Calculated properties

As1 Ba1 O6 Pd1 (P312); r2SCAN; density of states at the Fermi level 0.25 per eV per atom
Mn2FeO5 (Cmcm); r²SCAN+U; density of states at the Fermi level 0.13 per eV per atom
Ga2 Pt2 Sr1 (P4/nmm); r2SCAN; density of states at the Fermi level 0.48 per eV per atom
BaLa5S8 (I-4); r2SCAN; density of states at the Fermi level 0.64 per eV per atom
Ge1 Nb2 (I4/mmm); r2SCAN; density of states at the Fermi level 0.49 per eV per atom
N1 V1 Zn1 Zr2 (P4/mmm); r2SCAN; density of states at the Fermi level 0.16 per eV per atom
La7Pd5In6Ge3 (P-6); r2SCAN; density of states at the Fermi level 0.55 per eV per atom
Ba3 Ga3 Sr1 (P63/mmc); r2SCAN; density of states at the Fermi level 0.55 per eV per atom